Calculated properties

LaSc2Ga2 (Fmmm) | PET-MAD-S 1.6 (machine-learned potential) | average volume per atom 24 Å³ per atom
Eu2MgMoO6 (C2/m) | r²SCAN | calculated band gap in the semiconducting spin channel 3.35 eV
Y5C (R-3m) | BLYP | D(E) averaged from about 0.4 eV below to about 0.4 eV above EF 1.251 states/eV per atom
Cs2NbI5Br (I4mm) | r2SCAN+rVV10 | absolute local spin moment on Nb including SOC 0.67 Bohr magnetons
C7H14Cl2N4O2Zn (P-1) | r2SCAN+rVV10 | effective mass of holes at 15° to the bc-plane normal 24 m_0 | effective mass of holes at an angle of 12° to [011] 38 m_0 | effective mass of holes at an angle of 23° to [01−1] 41 m_0
CaReN3 (C2/c) | r2SCAN shifted to the HSE06 gap | index of refraction at 6° to the a-axis for a wavelength of 589 nm 2.67 | refractive index along the b axis at 589 nm 2.68 | 589 nm index of refraction with vibration direction nearly normal to (001) 2.92
RbAgF3 (Pm-3m), (110) surface | r²SCAN | WF 6.5 eV
NiIr3Ga3 (Cmmm) | r²SCAN | resistivity–mean free path product along the worst axis 19.5 ×10⁻¹⁶ Ω m² | charge-current spin polarization Pj 51 %
trirutile LiFe2F6 (P42nm) | r2SCAN+U and HSE06 | ε(0) 8
Pd8CuSb2 (Immm) | r²SCAN | unscreened Drude plasma energy 4.55 eV | smallest principal value of unscreened ħω_p 4.08 eV | negative of the ratio of the real to the imaginary part of the permittivity at 633 nm 0.36 | percentage of solar radiation absorbed by an opaque slab 36 % | visible light transmittance of a 10 nm film 26 % | hyperbolic bandwidth 0.00 eV
CaBi2O4 (Fdd2) | r²SCAN | average volume per atom 17 Å³ per atom
Nb5V (C2/m), (010) facet, 6.8 Å thick | r²SCAN (remark: doubtful) | D(E) averaged from about 0.2 eV below to about 0.2 eV above EF 1.234 states/eV per atom